Calculations on AcCuO3 [Pm-3m] with r²SCAN yield a total spin moment of 0.00 μB/formula unit. With r2SCAN+rVV10, we obtain for P2O5 [Cm] a total magnetic moment of 0.00 μB per formula unit. Calculations on Cs2GeCl6 [Fm-3m] with rev-vdW-DF2 yield a net magnetic moment of 0.00 μB per formula unit. Calculations on Eu2CoB10 [Pbam] with PBE+U (remark: another spin order may be lower) yield a total spin moment per formula unit of 13.36 μB. Calculations on Zn5Co2O8 [Cm] with r2SCAN+U yield a net moment of 0.00 μB per formula unit. With r2SCAN0, we obtain for MnTiO3-I a total magnetic moment of 0.00 μB/formula unit. With r2SCAN+rVV10, we obtain for Rb2NaAu3Sb2 [R-3m] a total spin moment of 0.00 μB per formula unit. Calculations on FeCo3AlSi [Immm] with r²SCAN yield a magnetic moment per formula unit of 6.0 μB. With r²SCAN, we obtain for MoMnC [P2/m] a net moment of 0.00 μB per formula unit. Calculations on Zr3CS2 [R-3m] with GGA-PBEsol yield a magnetic moment of 0.00 μB/formula unit. Calculations on SmPd2Pb [Fm-3m] with r²SCAN (remark: 4f moments left out) yield a magnetic moment per formula unit of 0.00 μB. With r²SCAN, we obtain for Hf6Co7Al16 [Fm-3m] a net magnetic moment of 6.42 μB per formula unit. With AM05, we obtain for Pb2CrReO6 [Fm-3m] (remark: doubtful; another spin order may be lower) a magnetic moment of 0.99 μB/formula unit. Calculations on C15 GdFe2 with PBE+D3 yield a magnetic moment of 4.01 μB/formula unit. With r2SCANh, we obtain for Ga2BiP [I-42d] a total spin moment of 0.00 μB per formula unit. With r²SCAN, we obtain for YAB (YAl3(BO3)4) [R32] a total magnetic moment of 0.00 μB per formula unit. With GGA-PBEsol, we obtain for Pt2Zn [Pmma] a total magnetic moment of 0.00 μB per formula unit. Calculations on CsSe3Cl [P2] with r²SCAN yield a net magnetic moment per formula unit of 0.00 μB. Calculations on BaPd2O3 [I4_1/amd] with r²SCAN yield a total spin moment of 0.00 μB per formula unit. With r²SCAN, we obtain for Sc2Zr5O13 [R3] a magnetic moment of 0.00 μB per formula unit. Calculations on In6AsP5 [P3m1] with r2SCAN+rVV10 yield a total magnetic moment of 0.00 μB/formula unit. Calculations on Ag16Sn7MoSe16S8 [Pm] with r2SCAN+rVV10 (remark: the magnetic order is undecided) yield a net moment per formula unit of 1.98 μB. With r2SCAN+U, we obtain for BaFeO4 [Pnma] a magnetic moment of 0.00 μB per formula unit. With GGA-PBEsol, we obtain for MnZnTe2 [R-3m] (remark: another spin order may be lower) a total spin moment of 3.80 μB per formula unit.